indium selenide In₇Se₁₀ (space group R32, no. 155) by r2SCAN+rVV10 → indium 5s occupation number per atom 1.0, barycentre of the filled part of the In 5s band referenced to the valence band edge Ev -5.74 eV, indium 5p occupation number per atom 1.6, selenium 4p occupation number per atom 4.5, barycentre of the filled part of the Se 4p band referenced to the valence band edge Ev -2.23 eV
LiTi₂O₄ spinel(311) slab by r²SCAN → surface energy per unit area 1.27 J/m2
SrAuScTe3 (space group P21/m), holes by HSE06 + SOC → Seebeck coefficient (1e+18 cm⁻³ doping, 900 K) 181 μV K⁻¹, Seebeck coefficient (1e+19 cm⁻³ doping, 900 K) 325 μV K⁻¹, Seebeck coefficient (1e+20 cm⁻³ doping, 900 K) 164 μV K⁻¹, Seebeck coefficient (1e+21 cm⁻³ doping, 900 K) 60 μV K⁻¹
mercury beryllium telluride Hg₂BeTe₃ (space group Cmc2₁, no. 36) by r²SCAN → powder d_eff 84.1 pm/V, largest nonlinear optical coefficient d with fundamental and second harmonic polarised in the same direction 160 pm/V, nonlinear optical Miller delta δM 0.106 pm/V
ZrTiPd₂Cu₂Al₂ (space group P-4m2, no. 115), W_Ti, substituted fraction x = 1/4 by r2SCAN+SOC (remark: doubtful: it includes the strain energy of another functional's geometry) → substitution energy 2.38 eV
LaY₄ intermetallic (space group I4/m, no. 87) by PET-OMAD-S (machine-learned potential) → lowest optical-branch frequency at the BZ center (negative for an imaginary mode) 51.79 cm⁻¹
iron chromium iridium oxide FeCrIrO₆ (space group P-31c, no. 163) by r2SCAN+U → calculated Eg (with SOC) 0.00 eV
P₄O₇Se(001) slab (space group P-1, no. 2) by r2SCAN+D4 → surface energy per unit area 0.15 J/m2